Computed values

When Al2Pt3NiY2 (P3m1) is calculated with r2SCAN, the energy above hull (E_hull) is 58 meV/atom, the cohesive energy per atom is 5.73 eV per atom, the D(EF) is 0.52 per eV per atom, the Sommerfeld constant without mass enhancement is 9.76 mJ/(mol K²), the crystallographic density Dx is 10.01 g/cm³ and the formation energy with SOC is -1.071 eV per atom.
We ran r²SCAN+rVV10 on In2SrBa2Sb4 (C2/m) and found that its energy above hull (E_hull) is 10 meV/atom, its cohesive energy per atom is 3.46 eV per atom, its D(EF) is 0.09 per eV per atom, its Sommerfeld constant without mass enhancement is 1.98 mJ/(mol K²), its crystallographic density Dx is 5.67 g/cm³ and its formation energy with SOC is -0.922 eV per atom.
When Zn2CuMgBa2 (Ibam) is calculated with r2SCAN, the energy above hull (E_hull) is 85 meV/atom, the cohesive energy per atom is 2.20 eV per atom, the D(EF) is 0.69 per eV per atom, the Sommerfeld constant without mass enhancement is 9.72 mJ/(mol K²) and the crystallographic density Dx is 4.74 g/cm³.
When Al3Ga2Ag2 (P-1) is calculated with r2SCAN, the energy above hull (E_hull) is 100 meV/atom, the cohesive energy per atom is 3.09 eV per atom, the D(EF) is 0.32 per eV per atom, the Sommerfeld constant without mass enhancement is 5.18 mJ/(mol K²) and the crystallographic density Dx is 6.19 g/cm³.
When CrPdNi6 (P4/mmm) is calculated with PBEsol+DMFT, the Sommerfeld coefficient γ is 49.264 mJ/(mol K²).
When GaInSc2N4 (R-3m) is calculated with PBEsol, the lowest Γ-point phonon frequency excluding acoustic modes (imaginary reported as negative) is 90.89 cm^-1, the linear CTE α_avg (300 K) is 9.911 ppm/°C, the in-plane (⊥ c) coefficient of linear thermal expansion at 300 K is 9.726 ppm/°C, the linear thermal expansion coefficient parallel to the c axis at 300 K is 10.28 ppm/°C, the thermodynamic Grüneisen parameter γth at 300 K is 2.064 and the Cp (300 K) is 161.52 J/(mol K).
We ran r2SCAN on InHfY (P4/nmm) and found that its energy above hull (E_hull) is 72 meV/atom, its cohesive energy per atom is 4.64 eV per atom, its D(EF) is 0.61 per eV per atom, its Sommerfeld constant without mass enhancement is 4.29 mJ/(mol K²), its crystallographic density Dx is 8.05 g/cm³ and its formation energy with SOC is -0.345 eV per atom.
We ran PBEsol+DMFT on Mn2ZrP2 (I4/mmm) and found that its Sommerfeld coefficient γ is 12.780 mJ/(mol K²).
We ran r2SCAN on Ag6ScY (C2/m) and found that its energy above hull (E_hull) is 57 meV/atom, its cohesive energy per atom is 3.36 eV per atom, its D(EF) is 0.47 per eV per atom, its Sommerfeld constant without mass enhancement is 8.80 mJ/(mol K²) and its crystallographic density Dx is 8.48 g/cm³.
We ran PET-OMAD-S (machine-learned potential) on Ru3Ti (Pm-3m) and found that its lowest Γ-point phonon frequency excluding acoustic modes (imaginary reported as negative) is 138.2 cm^-1, its linear CTE α_avg (300 K) is 9.154 ppm/°C, its thermodynamic Grüneisen parameter γth at 300 K is 2.483, its Cp (300 K) is 96.40 J/(mol K) and its absolute entropy at 298.15 K is 133.56 J/(mol K).
We ran r2SCAN on InHf3C (Cmcm) and found that its energy above hull (E_hull) is 16 meV/atom, its cohesive energy per atom is 6.46 eV per atom, its D(EF) is 0.50 per eV per atom, its Sommerfeld constant without mass enhancement is 5.90 mJ/(mol K²), its crystallographic density Dx is 12.05 g/cm³ and its formation energy with SOC is -0.644 eV per atom.
We ran r2SCAN on Pt2YGe2 (C2/m) and found that its energy above hull (E_hull) is 38 meV/atom, its cohesive energy per atom is 5.56 eV per atom, its D(EF) is 0.35 per eV per atom, its Sommerfeld constant without mass enhancement is 4.15 mJ/(mol K²), its crystallographic density Dx is 11.14 g/cm³ and its formation energy with SOC is -0.892 eV per atom.
When AlZnSr (C2/m) is calculated with r2SCAN, the energy above hull (E_hull) is 15 meV/atom, the cohesive energy per atom is 2.56 eV per atom, the D(EF) is 0.54 per eV per atom, the Sommerfeld constant without mass enhancement is 3.81 mJ/(mol K²) and the crystallographic density Dx is 4.08 g/cm³.
We ran r²SCAN+U on WMnBiO6 (Cc) and found that its 50 K vibrational entropy is 20.7 J/(mol K), its 100 K vibrational entropy is 59.4 J/(mol K), its 200 K vibrational entropy is 135.0 J/(mol K), its 298 K vibrational entropy is 198.0 J/(mol K), its 600 K vibrational entropy is 333.9 J/(mol K) and its 1000 K vibrational entropy is 442.8 J/(mol K).
When Cu2SiS3 (Fdd2) is calculated with r2SCAN, the CV at 50 K is 34.2 J/(mol K), the CV at 100 K is 72.0 J/(mol K), the CV at 200 K is 114.0 J/(mol K), the CV at 298 K is 130.2 J/(mol K), the CV at 600 K is 144.0 J/(mol K) and the CV at 1000 K is 147.6 J/(mol K).
When Mo2SnO5 (P21/c) is calculated with PET-MAD, harmonic, on a structure that the potential relaxed and DFT didn't, the upper-to-lower edge frequency ratio of the lowest phonon band gap (machine-learning potential, 1 if no gap) is 1, the zero-point vibrational energy (ZPVE) from a machine-learning interatomic potential is 62.0 meV/atom and the S_vib (298 K, MLIP) is 160.0 J/(mol K).
When Zn4ZrBa (P6/mmm) is calculated with r2SCAN, the energy above hull (E_hull) is 0.0 meV/atom, the cohesive energy per atom is 2.58 eV per atom, the D(EF) is 0.56 per eV per atom, the Sommerfeld constant without mass enhancement is 7.86 mJ/(mol K²) and the crystallographic density Dx is 6.11 g/cm³.
When Ga3Mn4Y2C3 (C2) is calculated with r2SCAN, the energy above hull (E_hull) is 15 meV/atom, the cohesive energy per atom is 4.75 eV per atom, the D(EF) is 0.33 per eV per atom, the Sommerfeld constant without mass enhancement is 9.4 mJ/(mol K²) and the crystallographic density Dx is 6.53 g/cm³.
When a-Hf–Al–La–O (30.5 at.% Hf, 1.7 at.% Al, 1.7 at.% La and 66.1 at.% O) is calculated with r²SCAN+rVV10 (remark: a learned potential made the glass), the vibrational entropy S_vib at 300 K is 2.44 k_B per atom and the zero-point energy (ZPE) is 67.7 meV/atom.
We ran PBEsol+DMFT on the (110) face of RhMg2 (I4/mmm) (slab thickness = 4.5 Å) and found that its Sommerfeld coefficient γ is 4.857 mJ/(mol K²).
When NbTaCu6Te8 (P-4m2) is calculated with r²SCAN+rVV10, the 50 K vibrational entropy is 94 J/(mol K), the 100 K vibrational entropy is 250 J/(mol K), the 200 K vibrational entropy is 480 J/(mol K), the 298 K vibrational entropy is 629 J/(mol K), the 600 K vibrational entropy is 902 J/(mol K) and the 1000 K vibrational entropy is 1104 J/(mol K).
When Ti2Ni2IrPtAl2 (P-4m2) is calculated with r2SCAN, the energy above hull (E_hull) is 0.0 meV/atom, the cohesive energy per atom is 5.69 eV per atom, the D(EF) is 0.69 per eV per atom, the Sommerfeld constant without mass enhancement is 12.96 mJ/(mol K²), the crystallographic density Dx is 9.89 g/cm³ and the formation energy with SOC is -0.848 eV per atom.
We ran PBEsol+DMFT on the (100) surface of Zr5MnSb2 (I4/mcm) (11.0 Å film) and found that its Sommerfeld coefficient γ is 25.128 mJ/(mol K²).
We ran r²SCAN+U on MoScMgO4 (Imma) and found that its CV at 50 K is 11.2 J/(mol K), its CV at 100 K is 40.6 J/(mol K), its CV at 200 K is 100.1 J/(mol K), its CV at 298 K is 131.6 J/(mol K), its CV at 600 K is 161.7 J/(mol K) and its CV at 1000 K is 170.1 J/(mol K).
When AgHg2GaTe4 (I-42m) is calculated with r²SCAN+rVV10, harmonic, the ratio of the frequencies just above and just below the lowest phonon gap in r2SCAN (1 for a gapless spectrum) is 1.15, the zero-point energy (r2SCAN) is 18.6 meV/atom and the r2SCAN phonon entropy Sph(298 K) is 395.2 J/(mol K).
We ran r2SCAN on AgCrTeO6 (Cc) and found that its CV at 50 K is 26.1 J/(mol K), its CV at 100 K is 65.7 J/(mol K), its CV at 200 K is 128.7 J/(mol K), its CV at 298 K is 166.5 J/(mol K), its CV at 600 K is 206.1 J/(mol K) and its CV at 1000 K is 217.8 J/(mol K).
When NiAl3 with 2 of 8 Ni atoms replaced by Fe and 12 of 24 Al atoms by Bi is calculated with r2SCAN (remark: it fails the test of stability), the (V_compound − V_elements)/V_elements is -0.481 %, the formation energy is -0.0253 eV/atom and the signed distance to the convex hull of competing phases (negative if stable) is 0.30 eV/atom.
We ran PBEsol+DMFT on V3Te2 (Fmmm) and found that its Sommerfeld coefficient γ is 11.285 mJ/(mol K²).
When Cu5Sn4 alloyed with Ag at 6 of 15 Cu positions is calculated with r2SCAN, the (V_compound − V_elements)/V_elements is -2.46 %, the formation energy is 0.0070 eV/atom and the signed distance to the convex hull of competing phases (negative if stable) is 0.0456 eV/atom.
When the (11-20) face of Co4RhIr3 (R3m) (slab thickness = 4.0 Å) is calculated with PBEsol+DMFT, the Sommerfeld coefficient γ is 158.56 mJ/(mol K²).
We ran PBEsol+DMFT on TiSe2 (titanium(IV) selenide) (Pnma) and found that its Sommerfeld coefficient γ is 0.906 mJ/(mol K²).
We ran r²SCAN, quasi-harmonic to first order, at constant pressure, with the electrons' part, if any on TiHfN (I41md) and found that its r2SCAN-calculated heat capacity Cp at 300 K is 62.4 J/(mol K).